DFT results

BeZn2Te3 (P3m1) / GGA-PBEsol / unit-cell volume (6 atoms) 155.6 Å³
CaZnSnN2 (P2_1/m, #11) / r²SCAN / unit-cell volume 296.2 Å³ / number of atoms in the cell 20 / volume per atom 14.81 Å³
B19 TiPd (Pmma) / r²SCAN+rVV10 / unit-cell volume 61.12 Å³ / number of formula units Z 2 / volume per atom 15.28 Å³
Na2PdCrF7 (Imma) / PBE+U / unit-cell volume 615.6 Å³ / number of atoms in the cell 44
LiRhS2 (P-3m1, #164) / r²SCAN / unit-cell volume (Z = 1) 62.84 Å³
MgNi2Ga (Fm-3m, #225) / GGA-PBEsol / unit-cell volume (16 atoms) 199.1 Å³
C10H12Cl2CuN4O2 (P-1, #2) / r²SCAN+rVV10 / unit-cell volume 305.3 Å³ / number of atoms in the cell 31
V8N (P4_2/mnm, #136) / GGA-PBEsol / unit-cell volume 218.2 Å³ / number of formula units Z 2
pyrite-type SiP2 (Pa-3) / GGA-PBEsol / unit-cell volume 184.5 Å³ / number of formula units Z 4 / volume per atom 15.38 Å³
Sn2Si6Ge3C5 (Imm2, #44) / MACE-MPA-0 (machine-learned potential) / unit-cell volume (32 atoms) 497.8 Å³
NaH (sodium hydride) (Fm-3m, #225) / PET-OMAD-S (machine-learned potential) / unit-cell volume 110.3 Å³ / number of formula units Z 4 / volume per atom 13.79 Å³
K2Pb2O3 (I2_13, #199) / HSE / unit-cell volume 618.8 Å³ / number of atoms in the cell 28